DFT results

[GGA-PBE] TlBr in No. 194: mass per unit volume = 4.96 g cm⁻³, ΔE vs. competing phases = 31 meV per atom, cohesive energy per atom = 2.54 eV atom⁻¹ [expt.: TlBr (CsCl type, Pm-3m): density = 7.56 g/cm³, cohesive energy = 111.5 kcal/mol]
[r²SCAN] NbVNi2B2 in P21/m: mass per unit volume = 7.68 g cm⁻³, cohesive energy per atom = 6.05 eV atom⁻¹, density of states at the Fermi energy = 0.16 per eV per atom
[r²SCAN+U] Li2Mn2O5 in C2: mass per unit volume = 4.17 g cm⁻³
[r²SCAN+U] Ba₂MnTiO₆ in No. 225: mass per unit volume = 6.38 g cm⁻³
[r²SCAN] LiNiFeV₂O₈ in No. 2: mass per unit volume = 4.26 g cm⁻³, ΔE vs. competing phases = 27 meV per atom, cohesive energy per atom = 5.46 eV atom⁻¹
[r²SCAN+rVV10] CuMn₃Se₄ in No. 121: mass per unit volume = 4.88 g cm⁻³, ΔE vs. competing phases = 61 meV per atom, cohesive energy per atom = 3.86 eV atom⁻¹, density of states at the Fermi energy = 0.46 per eV per atom
[r²SCAN] K3AgCl4 in Pmm2: mass per unit volume = 2.67 g cm⁻³, ΔE vs. competing phases = 32 meV per atom, cohesive energy per atom = 3.13 eV atom⁻¹
[r²SCAN+rVV10] Al₂TeSe₄ in No. 87: mass per unit volume = 4.56 g cm⁻³, ΔE vs. competing phases = -6 meV per atom, cohesive energy per atom = 3.69 eV atom⁻¹
[r²SCAN+U] MnO(OH) in Pnma: mass per unit volume = 4.12 g cm⁻³, ΔE vs. competing phases = -20 meV per atom [expt.: density = 4140 kg/m³ (groutite, α)]
[r²SCAN] Na₂SrSiO₄ in No. 198: mass per unit volume = 3.31 g cm⁻³, ΔE vs. competing phases = 81 meV per atom, cohesive energy per atom = 5.14 eV atom⁻¹
[r²SCAN+U] Rb₂Mn₂(TeO₃)₃ in No. 160: mass per unit volume = 4.78 g cm⁻³
[DFT-LDA] TiCr₄Ge₃ in No. 140: mass per unit volume = 7.89 g cm⁻³, density of states at the Fermi energy = 0.80 per eV per atom
[r²SCAN+rVV10] InAl₄Sb₅ in No. 44: mass per unit volume = 4.57 g cm⁻³, ΔE vs. competing phases = 3 meV per atom, cohesive energy per atom = 3.39 eV atom⁻¹
[r²SCAN] Lu₂Rh₃Ge in No. 194: mass per unit volume = 11.90 g cm⁻³, ΔE vs. competing phases = 16 meV per atom, cohesive energy per atom = 5.75 eV atom⁻¹, density of states at the Fermi energy = 0.57 per eV per atom
[r²SCAN] Tl₄SnTe₂Se in No. 108: mass per unit volume = 8.09 g cm⁻³, ΔE vs. competing phases = 23 meV per atom, cohesive energy per atom = 2.69 eV atom⁻¹
[r²SCAN] LiBiO₂ in No. 72: mass per unit volume = 7.01 g cm⁻³, ΔE vs. competing phases = 12 meV per atom, cohesive energy per atom = 3.98 eV atom⁻¹
[GGA-PBE] HfTa₂Ge in No. 141: mass per unit volume = 13.67 g cm⁻³, ΔE vs. competing phases = 28 meV per atom, cohesive energy per atom = 6.99 eV atom⁻¹, density of states at the Fermi energy = 0.59 per eV per atom
[r²SCAN] Co₃H in No. 194: mass per unit volume = 8.73 g cm⁻³, cohesive energy per atom = 4.08 eV atom⁻¹, density of states at the Fermi energy = 0.56 per eV per atom
[GGA-PBE] YCuOSe in P4/nmm: mass per unit volume = 6.17 g cm⁻³, ΔE vs. competing phases = 21 meV per atom, cohesive energy per atom = 5.33 eV atom⁻¹
[r²SCAN] ThRhSb in No. 216: mass per unit volume = 10.07 g cm⁻³, cohesive energy per atom = 5.82 eV atom⁻¹
[r²SCAN] Na2Sr(SO4)2 in R-3m: mass per unit volume = 3.42 g cm⁻³, ΔE vs. competing phases = 17 meV per atom, cohesive energy per atom = 4.67 eV atom⁻¹
[PBE+D3(BJ)] NbSnSe₃S in No. 6: mass per unit volume = 5.649 g cm⁻³, ⟨d_NN⟩ = 2.569 angstrom, a = 5.831 angstrom, lattice parameter b = 3.609 angstrom, lattice parameter c = 6.714 angstrom, angle between the a and c axes of the conventional cell = 90.81 deg
[GGA-PBE] Rb4GeSe4 in P42/nmc: mass per unit volume = 3.54 g cm⁻³, ΔE vs. competing phases = -16 meV per atom, cohesive energy per atom = 2.92 eV atom⁻¹
[r²SCAN] Sr2NiSbO6 in I4/m: mass per unit volume = 6.11 g cm⁻³, cohesive energy per atom = 4.92 eV atom⁻¹, density of states at the Fermi energy = 0.248 per eV per atom
[r²SCAN] Ba2Al2WO8 in P4bm: mass per unit volume = 5.27 g cm⁻³, ΔE vs. competing phases = 103 meV per atom, cohesive energy per atom = 6.24 eV atom⁻¹
[r²SCAN] LuCrB₄ in No. 65: mass per unit volume = 7.94 g cm⁻³, ΔE vs. competing phases = 6 meV per atom, cohesive energy per atom = 6.16 eV atom⁻¹, density of states at the Fermi energy = 0.03 per eV per atom
[r²SCAN+U+rVV10] K₂MoBr₂Cl₄ in No. 87: mass per unit volume = 3.19 g cm⁻³, ΔE vs. competing phases = 4 meV per atom
[r²SCAN] SrCa₂N₂ in No. 15: mass per unit volume = 3.35 g cm⁻³, ΔE vs. competing phases = 26 meV per atom, cohesive energy per atom = 3.94 eV atom⁻¹
[r²SCAN] Ba3CuZnSb3 in R3: mass per unit volume = 5.54 g cm⁻³, ΔE vs. competing phases = 37 meV per atom, cohesive energy per atom = 3.34 eV atom⁻¹
[r²SCAN+rVV10] Ni5V2O10F2 in P-1: mass per unit volume = 4.90 g cm⁻³, cohesive energy per atom = 5.23 eV atom⁻¹
[r²SCAN] Ca₂MgAu₃P₃ in No. 194: mass per unit volume = 7.37 g cm⁻³, ΔE vs. competing phases = 53 meV per atom, cohesive energy per atom = 3.72 eV atom⁻¹, density of states at the Fermi energy = 0.07 per eV per atom
[HSE06+D3] α-MnTe in P63/mmc: mass per unit volume = 6.49 g cm⁻³ [expt.: density = 6 g/cm³ (hexagonal, 298 K)]